Simulation summary

Calculations on GeInSb in P2_13, #198 with r2SCAN yield a unit cell volume (Z = 4) of 325.6 Å³.
With vdW-DF-cx, we obtain for FeCoPdRh in Pmmm a unit-cell volume (Z = 1) of 51.25 Å³ and a volume per atom of 12.81 Å³.
With LDA, we obtain for GeSi4Sn in P3m1, #156 a cell volume (Z = 2) of 263.1 Å³.
Calculations on Ba4Sn11OsO16 in P1 with r2SCAN yield a conventional cell volume (32 atoms) of 627.5 Å³.
With LDA, we obtain for YTi2NbO8 (yttrium titanium niobium oxide) in I-4, #82 a conventional cell volume (Z = 2) of 252.2 Å³.
Calculations on CGeNbSi in R3m, #160 with PET-OMAD-S (machine-learned potential) yield a volume of the conventional unit cell (hexagonal axes) of 200.2 Å³ and a number of formula units Z of 3.
With PBE+D3(BJ), we obtain for InS (indium sulfide) in R3m, #160 a cell volume (hexagonal axes) of 314.1 Å³, a number of atoms in the cell of 12 and a volume per atom of 26.18 Å³.
Calculations on the Ta-Rh compound Ta3Rh in Pm-3n, #223 with r2SCAN yield a unit cell volume of 135.7 Å³ and a number of formula units Z of 2.
Calculations on BaSc2Sn2O in P4/mmm with r2SCAN yield a volume of the conventional unit cell (Z = 1) of 141.9 Å³.
Calculations on W3Mo3Al2C4 (tungsten molybdenum aluminum carbide) in P-3m1, #164 with SOGGA yield a cell volume of 146.6 Å³ and a number of atoms in the cell of 12.
With PBEsol, we obtain for Na2CuF4 (sodium copper fluoride) in P2_1/c, #14 a volume of the conventional unit cell of 171.1 Å³ and a number of atoms in the cell of 14.
With PBEsol, we obtain for CoO2Pt delafossite a unit cell volume (hexagonal axes, 12 atoms) of 121.1 Å³.
Calculations on Ge in P2_1/m, #11 with PBEsol yield a volume of the conventional unit cell (10 atoms) of 235.8 Å³.
Calculations on the Mn-Fe-Al compound Mn2FeAl3 in P4/mmm, #123 with PBEsol yield a unit cell volume (6 atoms) of 72.85 Å³.
Calculations on La5AlO9 (lanthanum aluminum oxide) in R3, #146 with WC yield a volume of the conventional unit cell (hexagonal axes, Z = 3) of 701.9 Å³.
Calculations on the Sr-Ca-Au-Sn compound SrCaAu2Sn2 in P-3m1, #164 with PBEsol yield a conventional cell volume (6 atoms) of 148.3 Å³.
Calculations on Y2PaC2H3 in R-3m, #166 with r2SCAN yield a unit-cell volume (hexagonal axes, 24 atoms) of 299.5 Å³.
With MEAM (force field), we obtain for MnCo2Ni in Pmm2 a volume of the unit cell (Z = 1) of 45.02 Å³ and a volume per atom of 11.25 Å³.
With r2SCAN, we obtain for Rb5W2ReO12 in P21/m a volume of the unit cell (Z = 2) of 904.4 Å³ and a volume per atom of 22.61 Å³.
With PBEsol, we obtain for Cd2SeTe in R3m (remark: doubtful) a conventional cell volume (hexagonal axes, 12 atoms) of 373.9 Å³.
Calculations on Al2B3N6Sc in P-6m2, #187 with rVV10 yield a unit cell volume of 156.4 Å³ and a number of formula units Z of 1.
Calculations on AgF4Xe in Pmna, #53 with r2SCAN yield a cell volume V of 217.1 Å³ and a number of atoms in the cell of 12.
Calculations on the Mn-Co-Ni compound Mn2CoNi in Pmmm, #47 with PET-OMat-S (machine-learned potential) yield a unit-cell volume of 42.49 Å³ and a number of atoms in the cell of 4.
Calculations on GeO6Te2 in P2_1/c, #14 with PBE yield a cell volume of 285.0 Å³ and a number of formula units Z of 2.
Calculations on As6Mg4Mn5O24 in Pc, #7 with r2SCAN+U yield a cell volume V of 979.7 Å³ and a number of formula units Z of 2.
With PET-OMat-S (machine-learned potential), we obtain for the Nb-W compound NbW in Pm-3m, #221 a conventional cell volume of 34.24 Å³ and a number of atoms in the cell of 2.
Calculations on As2Cd4La2Na2S2Se3 in R3m, #160 with r2SCAN yield a cell volume (hexagonal axes) of 1220 Å³, a number of atoms in the cell of 45 and a volume per atom of 27.11 Å³.
Calculations on RbSrVF6 (rubidium strontium vanadium fluoride) in Imma, #74 with r2SCAN+U yield a cell volume V (Z = 4) of 600.5 Å³.
With r2SCAN+rVV10, we obtain for Ba2MgAl2As4 (barium magnesium aluminum arsenide) in C2/m, #12 a unit cell volume (Z = 2) of 456.8 Å³.
Calculations on Br2H4K3Rb3 in C2, #5 with PET-MAD-S 1.6 (machine-learned potential) yield a unit-cell volume (24 atoms) of 723.8 Å³ and a volume per atom of 30.16 Å³.
With PBE+U, we obtain for RbFeV2O7 (rubidium iron vanadium oxide) in P2/c, #13 a volume of the unit cell of 295.7 Å³ and a number of formula units Z of 2.
With r2SCAN+SOC, we obtain for AlAsGa3Sb3 in P3m1, #156 a cell volume V (8 atoms) of 219.9 Å³ and a volume per atom of 27.49 Å³.